First-principles data

## orthorhombic PbO, nitrogen atom occupying an oxygen lattice site (N_O), in the growth that favours it most
r2SCAN+rVV10 with HSE06 band edges results
formation energy at the VBM for charge state +2: 1.05 eV
formation energy at the VBM for charge state 0: 3.11 eV
formation energy at the VBM for charge state -1: 4.25 eV

## CaYRh4 intermetallic (F-43m)
DFT (r2SCAN) results
shortest Rh–Rh distance: 2.65 angstrom
shortest Ca–Rh distance: 3.11 angstrom
shortest Y–Rh distance: 3.11 angstrom

## Pb2HgO2(SO4) (C2)
r2SCAN shifted to the HSE06 gap results
refractive index at 589 nm normal to the ab plane: 2.02
b-axis refractive index at 589 nm: 2.04
real part of the refractive index for E ∥ a at 589 nm: 2.11

## CaIr6In6 intermetallic (Immm)
DFT (r2SCAN) results
bandwidth of hyperbolic dispersion: 0.00 eV
average interband ε₂ between 800 and 2500 nm: 37

## potassium gold oxide (KAu2O4) (I4_1/a)
DFT (r2SCAN) results
magnitude of the O spin magnetic moment with spin-orbit coupling: 0.16 μ_B
total m_s (with SOC): 0.95 μB per formula unit

## Cu2TiSn intermetallic (P6_3/mmc)
DFT (r2SCAN) results
ratio of absorption cross-section to particle volume for a small sphere suspended in water at wavelengths of 400 to 700 nm: 12 μm²/μm³
ratio of absorption cross-section to particle volume for a small sphere suspended in water at wavelengths of 700 to 1350 nm: 3.7 μm²/μm³

## ordered Cs0.5K0.5LiSe (P4mm)
PBEsol on HSE06 bands + spin-orbit coupling results
μ_n (directional avg., T = 300 K): 68.11 cm²/Vs
μ_e,ab (300 K): 70.02 cm²/Vs
electron mobility parallel to c at room temperature: 64.27 cm²/Vs

## TiGeAs (P4/nmm)
DFT (r2SCAN) results
ρ_calc: 6.52 g/cm3
formation energy with respect to competing phases: 129 meV per atom
cohesive energy: 4.39 eV/atom
DOS at E_F: 0.35 per eV per atom